DFT results

With r²SCAN, we obtain for ruthenium-99 Mössbauer spectra of MnRuRhSb (F-43m) an isomer shift against Ru metal (Ru) of -0.68 mm/s and a quadrupole coupling (Ru) of 0.00 mm/s.
With r²SCAN, we obtain for ruthenium-99 Mössbauer spectra of La2RuIr3Si4 (P-4m2) an isomer shift against Ru metal (Ru) of -0.33 mm/s, a quadrupole coupling (Ru) of 0.08 mm/s, a field gradient Vzz (Ru) of 1.10 ×10²¹ V/m² and a field gradient's asymmetry (Ru) of 0.00.
With r²SCAN, we obtain for ruthenium-99 Mössbauer spectra of Ni2RuPt3 (Cmmm) an isomer shift against Ru metal (Ru) of -0.26 mm/s, a quadrupole coupling (Ru) of 0.11 mm/s, a field gradient Vzz (Ru) of 1.40 ×10²¹ V/m² and a field gradient's asymmetry (Ru) of 0.34.
With r²SCAN, we obtain for ruthenium-99 Mössbauer spectra of Sr6Co2RuO12 (C2/m) an isomer shift against Ru metal (Ru) of 0.04 mm/s, a quadrupole coupling (Ru) of 0.03 mm/s, a field gradient Vzz (Ru) of 0.39 ×10²¹ V/m² and a field gradient's asymmetry (Ru) of 0.45.
With r²SCAN, we obtain for ruthenium-99 Mössbauer spectra of Nb3Ru (Cmcm) an isomer shift against Ru metal (Ru) of 0.06 mm/s, a quadrupole coupling (Ru) of -0.33 mm/s, a field gradient Vzz (Ru) of -4.21 ×10²¹ V/m² and a field gradient's asymmetry (Ru) of 0.02.
With r²SCAN, we obtain for ruthenium-99 Mössbauer spectra of V2MoRu (Fm-3m) an isomer shift against Ru metal (Ru) of 0.17 mm/s and a quadrupole coupling (Ru) of 0.00 mm/s.
With r²SCAN, we obtain for ruthenium-99 Mössbauer spectra of Y2Co3Ru (P63/mmc) an isomer shift against Ru metal (Ru) of 0.06 mm/s, a quadrupole coupling (Ru) of -0.52 mm/s, a field gradient Vzz (Ru) of -6.77 ×10²¹ V/m² and a field gradient's asymmetry (Ru) of 0.00.
With r²SCAN, we obtain for ruthenium-99 Mössbauer spectra of La5RuIn2 (Pbam) an isomer shift against Ru metal (Ru) of 0.29 mm/s, a quadrupole coupling (Ru) of 1.10 mm/s, a field gradient Vzz (Ru) of 14.2 ×10²¹ V/m² and a field gradient's asymmetry (Ru) of 0.68.
Calculations on ruthenium-99 Mössbauer spectra of Zr3RuS6 (R-3) with r²SCAN yield an isomer shift against Ru metal (Ru) of -0.73 mm/s, a quadrupole coupling (Ru) of 0.16 mm/s, a field gradient Vzz (Ru) of 2.04 ×10²¹ V/m² and a field gradient's asymmetry (Ru) of 0.00.